DFT results

Q: What does r2SCAN+U give for FeInNpO6 (P42nm)?
A: The abs(m_spin) on Fe (SOC) is 4.01 Bohr magnetons, the abs(m_spin) on Np (SOC) is 1.04 Bohr magnetons and the total spin moment M_spin with spin–orbit coupling (SOC) is 5.94 μB per formula unit.

Q: What does r2SCAN give for Sc5PtIn4 (#123)?
A: The lightness (L*) is 74, the CIELAB red-green coordinate a* is -1, the b* (CIELAB color) is -2 and the CIE 1976 a,b chroma is 2.

Q: What does r2SCAN give for WCrP2 (#26) (remark: metallic, and in good metals electrons carry most of the heat)?
A: The B/G ratio is 1.20, the vl is 5.90 km/s, the vt is 3.71 km/s, the vm is 4.08 km/s, the θD is 507 K and the κph,min is 1.3 W m-1 K-1.

Q: What does r2SCAN with spin–orbit coupling give for Tl2AgScCl6 (#87)?
A: The r2SCAN Eg w/ SOC is 3.26 eV.

Task: estimate the r2SCAN with HSE06 band edges result for F substituting for Se in ordered AgGaSe0.5S1.5 (#5) (under the most favorable growth conditions for the defect).
Answer: formation energy with the Fermi level at midgap 1.19 eV

Task: estimate the r2SCAN result for K4Mo2O6S2·3H2O (C2/c).
Answer: zz component of the Mo electric-field-gradient tensor in its principal axis system -4.21 ×10²¹ V/m², molybdenum electric field gradient (EFG) asymmetry parameter 0.66, magnitude of the Mo quadrupole coupling constant 2.24 MHz, highest ν_NQR(Mo) 0.628 MHz, zz component of the S electric-field-gradient tensor in its principal axis system 4.24 ×10²¹ V/m² and sulfur electric field gradient (EFG) asymmetry parameter 0.21

Task: estimate the r2SCAN result for O migration by the interstitial mechanism in ZnTe (F-43m) (zinc-blende, charge 0).
Answer: migration barrier for 3D diffusion 0.88 eV

Q: What does r2SCAN+D3(BJ)+SOC give for Cu2CdSnSe3S (#8)?
A: The average volume per atom is 23 Å³/atom.

Q: What does HSE06 give for Na3SbO4 (#13)?
A: The computed smallest direct gap is 4.14 eV.

Task: estimate the r2SCAN+rVV10 result for HgSbP (#156).
Answer: shear modulus of elasticity 16.7 GPa, modulus of elasticity 43.7 GPa, Poisson's ratio (μ) 0.31, calculated density 8.17 g/cm³, bulk modulus of elasticity 36.1 GPa and universal anisotropy index A^U 5.6

Task: estimate the HSE06 with spin–orbit coupling result for holes in SiAs4Se8 (#216).
Answer: highest power factor normalised by the relaxation time at 300 K 23 ×10¹⁰ W/(m K² s), highest power factor normalised by the relaxation time at 600 K 52 ×10¹⁰ W/(m K² s) and highest power factor normalised by the relaxation time at 900 K 71 ×10¹⁰ W/(m K² s)

Q: What does r2SCAN+rVV10 give for the (3 3 1) facet of LiNiSb (#216) (spin polarization neglected)?
A: The specific surface energy is 1.1 J/m2.

Task: estimate the r2SCAN+rVV10 result for a niobium diarsenide (001) [C2/m]/barium titanate (11-20) [R3m] stack.
Answer: shortest interatomic distance across the interface 2.01 Å and interface dipole (ID) 0.25 eV

Task: estimate the r2SCAN result for Ba3Y2MoO9 (#15).
Answer: per-atom electron population of the occupied Ba(5p) states 5.9, band center ε_5p − E_VBM of occupied Ba states -10.71 eV, per-atom electron population of the occupied Y(4d) states 1.3, band center ε_4d − E_VBM of occupied Y states -1.93 eV, per-atom electron population of the occupied Mo(4d) states 3.4 and band center ε_4d − E_VBM of occupied Mo states -4.14 eV

Q: What does HSE06+D3 give for SrSnS3 (#62)?
A: The E_form is -1.4 eV/atom.

Q: What does r2SCAN+rVV10 give for a zirconium diboride (10-11) [P6/mmm]/magnesium fluoride (110) [P42/mnm] stack (remark: this method failed a lab check: work of separation)?
A: The W_sep is 0.57 J/m2.

Q: What does r2SCAN give for BaAu4In6 (#187)?
A: The unscreened free-carrier plasma energy ħω_p is 4.70 eV, the lowest principal unscreened plasma frequency is 4.13 eV, the energy of the lowest plasmon mode is 10.47 eV, the plasmonic figure of merit −ε′/ε″ at 633 nm is 0.87, the total solar absorptance of an opaque surface is 25 % and the daylight transmission at 10 nm thickness is 22 %.

Q: What does HSE06 with spin–orbit coupling give for electrons in Ba3SrMg2Si4O14 (Cm)?
A: The highest power factor normalised by the relaxation time at 300 K is 2.8 ×10¹⁰ W/(m K² s), the highest power factor normalised by the relaxation time at 600 K is 7.7 ×10¹⁰ W/(m K² s) and the highest power factor normalised by the relaxation time at 900 K is 14 ×10¹⁰ W/(m K² s).

Task: estimate the r2SCAN result for BaMg2MnSe4 (#63).
Answer: TMF 254 K, Weiss constant θ -299 K and bandwidth of the spin-wave dispersion 29 meV

Task: estimate the r2SCAN+U result for Sr3Hf2VO9 (C2/m).
Answer: conduction-band density-of-states effective mass 2.6 mₑ, conduction-band effective DOS at 300 K 1e+20 per cm³, CB1–CB2 separation within the CBM spin channel 0.07 eV, hole effective mass mp* 5.1 mₑ, valence band DOS mass 6.2 mₑ and hole effective density of states (Nv) at 300 K 3.9e+20 per cm³

Q: What does PET-OMat-S (machine-learned potential) give for a neutral N vacancy (site 3 of 4) in InAl2N2P (Cm) (36-atom cell, from the pure elements)?
A: The formation energy E_f is 2.6 eV.

Task: estimate the r2SCAN result for Ra2La2Cu2Ti2O11 (#123).
Answer: hole effective mass mh* in the (001) plane 0.39 mₑ

Task: estimate the r2SCAN result for NbNiAuAl (#99).
Answer: λ_dip (reflectance) 470 nm and reflectivity at the dip wavelength 45 %

Q: What does r2SCAN give for MnNi8Al2 (C2/m)?
A: The mean net atomic charge of Mn from Bader analysis is 0.69 e, the mean net atomic charge of Ni from Bader analysis is -0.58 e and the mean net atomic charge of Al from Bader analysis is 1.96 e.

In the lab, CrAs (MnP type, Pnma) shows an ordered moment of 1.7 μB (for Cr, double helical order). In the lab, CrAs (zincblende, F-43m) shows a saturation magnetisation of 0.704 T.
Task: estimate the r2SCAN result for CrAs (#194).
Answer: maximum on-site magnetic moment 2.84 Bohr magnetons, saturation magnetization 0.00 T, absolute value of the spin polarization at EF 0.00 % and FM stabilisation energy against the most favourable competing order -26 meV per magnetic atom

Task: estimate the r2SCAN+D4+SOC result for CsAcTe2 (#194).
Answer: electron band mass 0.51 mₑ

Task: estimate the r2SCAN result for Ti2Ta5 (#12).
Answer: calculated density 13.32 g/cm³, energy above the lowest-energy combination of other phases 63 meV/atom, cohesive energy (E_coh) 6.97 eV/atom and D(EF) 1.26 per eV per atom

Q: What does r2SCAN give for ordered Pd7Sb0.5As0.5 (#38)?
A: The zz component of the Sb electric-field-gradient tensor in its principal axis system is -1.44 ×10²¹ V/m², the antimony electric field gradient (EFG) asymmetry parameter is 0.25, the magnitude of the Sb quadrupole coupling constant is 18.9 MHz, the highest ν_NQR(Sb) is 5.61 MHz, the zz component of the As electric-field-gradient tensor in its principal axis system is 1.72 ×10²¹ V/m² and the arsenic electric field gradient (EFG) asymmetry parameter is 0.53.

Q: What does r2SCAN give for the (1 1 0) facet of Fe3N (#20) (Fe-terminated, with FeN beneath)?
A: The magnetic moment within the atomic spheres of the uppermost Fe atoms is 2.73 Bohr magnetons.

Q: What does r2SCAN give for NiAuSn (#139) (under uniaxial strain of -1.5% in the [100] direction)?
A: The electronic DOS in a window of about ±0.2 eV centered on the Fermi energy is 0.634 states/eV per atom, the ΔE vs. the undeformed cell is 1.243 meV/atom and the uniaxial stress (+ tensile, − compressive) is -1.487 GPa.

Q: What does r2SCAN give for Hg3V2O6 (#2)?
A: The calculated density is 7.67 g/cm³ and the cohesive energy (E_coh) is 4.24 eV/atom.

Task: estimate the r2SCAN result for TlMnTiS3 (#63).
Answer: zz component of the Tl electric-field-gradient tensor in its principal axis system -6.82 ×10²¹ V/m², thallium electric field gradient (EFG) asymmetry parameter 0.82, zz component of the Mn electric-field-gradient tensor in its principal axis system -5.02 ×10²¹ V/m², manganese electric field gradient (EFG) asymmetry parameter 0.04, magnitude of the Mn quadrupole coupling constant 40.1 MHz and highest ν_NQR(Mn) 12.0 MHz